{"compound": "Sr2HfSe4", "space_group": "Pbam, No. 55", "system": "on the lattice of Sr2HfS4", "method": "GGA-PBEsol", "lowest q = 0 optical phonon frequency ν_opt (minus sign if imaginary) [1/cm]": 32.30}
{"compound": "BiTeO4", "space_group": "C2, No. 5", "system": "at 300 K", "method": "r²SCAN", "frequency at which the normalised accumulated lattice thermal conductivity for 100 nm crystallites reaches 50% [1/cm]": 50, "frequency at which the normalised accumulated lattice thermal conductivity for 100 nm crystallites reaches 90% [1/cm]": 413}
{"compound": "BaHf0.25Ti0.75O3/BiScO3 on GdScO3(001)", "method": "a dielectric-dependent hybrid with spin–orbit coupling", "remark": "this method failed a lab check: barrier for electrons", "conduction band lineup (BiScO3 measured from BaHf0.25Ti0.75O3) [eV]": 1.040}
{"compound": "PbBi2Te4 on HfS2", "method": "r2SCAN+rVV10", "areal binding energy [meV Å⁻²]": 13.47, "d_interlayer [Å]": 3.475, "interface dipole barrier [eV]": -0.101}